compound, symmetry, functional, plasma energy [eV], rms band velocity at the Fermi level [×10⁵ m/s], product of electrical resistivity ρ and carrier mean free path λ [×10⁻¹⁶ Ω m²], minimum unscreened plasma frequency [eV], ħω_p (max) [eV], electrical resistivity times electron mean free path (ρ·λ) for transport along the best axis [×10⁻¹⁶ Ω m²]
calcium lanthanum sulfide Ca4LaS5, "I4/mmm, #139", DFT (r2SCAN), 2.51, 6.05, 49.2, 0.73, 3.03, 34.2
titanium chromium germanide Ti2CrGe2, "P4/mbm, #127", DFT (r2SCAN), 2.83, 2.65, 17.2, 2.52, 3.36, 13.6
Pt-Cu-Au compound Pt2Cu5Au2, "C2/m, #12", DFT (r2SCAN), 5.82, 6.82, 10.8, 5.30, 6.53, 7.83
molybdenum boride Mo2B3, "Cmcm, #63", DFT (r2SCAN), 5.68, 5.44, 8.84, 3.96, 6.71, 6.56